ScMoB3 [Cmcm] was studied in DFT (r2SCAN), where its energy above hull equals 40 meV/atom, its cohesive energy equals 6.40 eV/atom, its states at Fermi level equals 0.18 per eV per atom, its unenhanced Sommerfeld coefficient equals 2.10 mJ/(mol K²) and its density equals 5.79 g/cm³.
Cu6KCl12 [R-3] was studied in r2SCAN+rVV10, where its energy above hull equals 18 meV/atom, its cohesive energy equals 3.12 eV/atom, its states at Fermi level equals 0.51 per eV per atom, its unenhanced Sommerfeld coefficient equals 22.8 mJ/(mol K²) and its density equals 3.32 g/cm³.
Within DFT (r2SCAN), Ni2TiGe [P63/mmc] is found to have an energy above hull of 44 meV/atom, a cohesive energy of 5.01 eV/atom, a states at Fermi level of 0.80 per eV per atom, an unenhanced Sommerfeld coefficient of 7.56 mJ/(mol K²) and a density of 7.65 g/cm³.
Sc5ZrNi4 [P4/mmm] was studied in DFT (r2SCAN), where its energy above hull equals 38 meV/atom, its cohesive energy equals 4.80 eV/atom, its states at Fermi level equals 0.73 per eV per atom, its unenhanced Sommerfeld coefficient equals 17.3 mJ/(mol K²) and its density equals 5.32 g/cm³.
Y4CoIn [F-43m] was studied in DFT (r2SCAN), where its energy above hull equals 40 meV/atom, its cohesive energy equals 4.21 eV/atom, its states at Fermi level equals 0.49 per eV per atom, its unenhanced Sommerfeld coefficient equals 6.90 mJ/(mol K²) and its density equals 5.62 g/cm³.
CuAgZn2 [P4/mmm] was studied in DFT (r2SCAN), where its energy above hull equals 67 meV/atom, its cohesive energy equals 2.45 eV/atom, its states at Fermi level equals 0.24 per eV per atom, its unenhanced Sommerfeld coefficient equals 2.24 mJ/(mol K²) and its density equals 8.93 g/cm³.
Within r2SCAN+rVV10, CsCeFeSe3 [Cmcm] is found to have an energy above hull of 43 meV/atom, a cohesive energy of 4.49 eV/atom, a states at Fermi level of 0.19 per eV per atom, an unenhanced Sommerfeld coefficient of 2.76 mJ/(mol K²) and a density of 5.05 g/cm³.
Within r2SCAN+rVV10, U2LiCs3Se6 [C2/m] is found to have an energy above hull of 11 meV/atom, a cohesive energy of 4.25 eV/atom, a states at Fermi level of 0.19 per eV per atom, an unenhanced Sommerfeld coefficient of 5.4 mJ/(mol K²), a density of 5.83 g/cm³ and a formation energy with spin-orbit coupling of -1.582 eV/atom.